First-principles data

formula, symmetry, method, bulk modulus [GPa]
MnPtSnO6, P42nm, r2SCAN+U, 230
hexagonal strontium rhodium boride SrRh3B2, "P6/mmm, no. 191", r2SCAN, 197
hexagonal La3AuGeSe7, "P63, no. 173", r2SCAN+rVV10, 60
orthorhombic CsHgSbTe3, "Pbca, no. 61", r2SCAN, 13
orthorhombic Rh5PdPt6 intermetallic, "Immm, no. 71", r2SCAN, 230
monoclinic ScAs5O14, "P21, no. 4", r2SCAN, 55
tetragonal europium iridium silicide EuIrSi3, "I4mm, no. 107", r2SCAN, 122
cubic Y4AgGa12 intermetallic, "Im-3m, no. 229", r2SCAN, 80
tetragonal Sc5PtAg4 intermetallic, "P4/mmm, no. 123", r2SCAN, 98
alpha-vanadium hemicarbide, -, r2SCAN, 260
monoclinic C2H10As2N2O4, "C2/c, no. 15", r2SCAN+rVV10, 20
RbSbO2, C2/c, r2SCAN, 27
rhombohedral barium mercury oxide BaHgO2, "R-3m, no. 166", r2SCAN, 52
rhombohedral magnesium titanium carbide Mg2Ti5C3, "R-3m, no. 166", r2SCAN, 116
monoclinic strontium palladium phosphide SrPdP6, "C2/m, no. 12", r2SCAN, 47
triclinic La3Mg4Sb5O21, "P1, no. 1", r2SCAN+U, 154
cubic HfRh2Cu intermetallic, "Fm-3m, no. 225", SevenNet-l3i5 (machine-learned potential), 178
Pd2Bi3, R-3c, r2SCAN+rVV10, 84
KCrF3, P4/mmm, r2SCAN+U, 70
triclinic C16H16CoN2O4, "P-1, no. 2", r2SCAN+rVV10, 22
tetragonal ZrAu intermetallic, "P4/mmm, no. 123", r2SCAN, 122
double perovskite La2CoIrO6, -, r2SCAN+U, 171
trigonal nickel gallium telluride Ni5Ga2Te2, "P-3m1, no. 164", r2SCAN, 56
Nb2SiTe4, P21/c, r2SCAN+rVV10, 41